{"formula": "K2PbSnBr6", "sg": "R3", "xc": "r2SCAN+rVV10", "energy above the hull (EAH) [meV/atom]": 41, "E_coh [eV per atom]": 3.07, "volumetric mass density [g/cc]": 4.00, "ΔHf (incl. SOC) [eV per atom]": -1.304}
{"formula": "Cu2Al2SeS3", "sg": "Pm", "xc": "optPBE-vdW", "harmonic mean of the directional hole effective masses [m0]": 1.093, "CuAlSe2–CuAlS2 mixing energy (P42/m endmembers as reference) [meV/atom]": 0.776}
{"formula": "BaPbRuGe2", "sg": "I4mm", "xc": "HSE06", "calculated electronic band gap [eV]": 0.00}
{"formula": "CsYCdTe3", "sg": "Cmcm", "xc": "r2SCAN+rVV10", "Vzz at the Cs nucleus [×10²¹ V/m²]": 3.10, "Cs-site field-gradient asymmetry parameter": 0.23, "Cs quadrupolar coupling constant CQ (absolute value) [MHz]": 0.257, "frequency of the uppermost Cs NQR line [MHz]": 0.055, "Vzz at the Y nucleus [×10²¹ V/m²]": 3.69, "Y-site field-gradient asymmetry parameter": 0.08}
{"formula": "amorphous SiC (atomic ratio Si:C = 91:9, 2.411 g/cm3)", "xc": "r2SCAN+rVV10", "remark": "a learned potential made the glass", "specific heat capacity in the harmonic approximation at 100 K [J g⁻¹ K⁻¹]": 0.283, "specific heat capacity in the harmonic approximation at 150 K [J g⁻¹ K⁻¹]": 0.451, "specific heat capacity in the harmonic approximation at 200 K [J g⁻¹ K⁻¹]": 0.578, "specific heat capacity in the harmonic approximation at 250 K [J g⁻¹ K⁻¹]": 0.667, "specific heat capacity in the harmonic approximation at room temperature [J g⁻¹ K⁻¹]": 0.729, "specific heat capacity in the harmonic approximation at 400 K [J g⁻¹ K⁻¹]": 0.806}
{"formula": "RbIn5S8", "sg": "C2/m", "case": "Rb interstitial", "xc": "r2SCAN with HSE06 band edges", "transition level ε(+1/0) measured from the VBM [eV]": 2.33, "transition level ε(+1/0) measured down from the CBM [eV]": 0.01}
{"formula": "Mo2Cr4Al3C3", "sg": "C2/c", "xc": "r²SCAN", "total magnetic moment per atom [μB/atom]": 0.00}
{"formula": "Nb2Pt9Ga", "sg": "P4/mmm", "xc": "r²SCAN", "imaginary part of the dielectric constant due to interband transitions at 0.5 eV": 37, "imaginary part of the dielectric constant due to interband transitions at 0.75 eV": 31, "imaginary part of the dielectric constant due to interband transitions at 1 eV": 46, "imaginary part of the dielectric constant due to interband transitions at 1.25 eV": 38, "imaginary part of the dielectric constant due to interband transitions at 1.5 eV": 32, "imaginary part of the dielectric constant due to interband transitions at 2 eV": 31}
{"formula": "Ca3AlSb3", "sg": "Pnma", "case": "300 K", "xc": "r2SCAN+rVV10", "cubic force at classical thermal amplitudes (% of harmonic)": 20, "percent 4-phonon contribution to τ⁻¹ of heat-carrying phonons": 5, "wave-like tunneling share of κL in percent": 8}
{"formula": "LiHg2GaS4", "sg": "I-42m", "xc": "r2SCAN shifted to the HSE06 gap", "calculated onset energy in excess of the band gap Eg [eV]": 0.03, "energy at which direct absorption first reaches 10 per micrometre [eV]": 3.14, "α_direct at λ = 589 nm [per μm]": 2.2, "ideal solar conversion efficiency of a 0.5 micron thick PV cell without phonon-assisted absorption [%]": 21.8}
{"formula": "Cu3Au2Al2", "sg": "C2/m", "xc": "r²SCAN", "unscreened free-carrier plasma energy ħω_p [eV]": 6.47, "minimum principal-axis bare plasma energy ħω_p,min [eV]": 6.04, "lowest volume plasmon energy Ep [eV]": 13.27, "negative of the ratio of the real to the imaginary part of the permittivity at 633 nm": 0.60, "percentage of solar radiation absorbed by an opaque slab [%]": 30, "fraction of daylight transmitted by a 10-nm-thick film [%]": 25}
{"formula": "ScRh3", "sg": "P63/mmc", "xc": "r²SCAN", "L*": 82, "CIELAB a*": 1, "color parameter b*": 2, "CIE 1976 a,b chroma": 2}
{"formula": "CdHfSiO5", "sg": "C2/c", "xc": "r²SCAN", "mh* (16° from a*) [m0]": 1.8, "hole effective mass along the b axis [m0]": 5.0, "mh at 16° to [001] [m0]": 6.6}
{"formula": "Si3C", "sg": "P-4m2", "case": "600 K", "xc": "r²SCAN", "heat-carrier mean free path (median) [nm]": 62, "κ-weighted median phonon speed [km/s]": 5.1, "median τph (heat carriers) [ps]": 12}
{"formula": "Cu5Te2F", "sg": "I-4c2", "xc": "r2SCAN+rVV10", "volumetric mass density [g/cc]": 7.22, "formation energy with respect to competing phases [meV/atom]": 145, "E_coh [eV per atom]": 3.57, "electronic density of states at the Fermi level N(EF) [per eV per atom]": 0.00}
{"formula": "Ba2GaAsN", "sg": "P2_1/m", "xc": "r2SCAN+rVV10", "stiffness coefficient c44 [GPa]": 22.7, "stiffness coefficient c55 [GPa]": 25.3, "stiffness coefficient c66 [GPa]": 20.3, "stiffness coefficient c15 [GPa]": 8.5, "stiffness coefficient c25 [GPa]": -6.2, "stiffness coefficient c35 [GPa]": 8.3}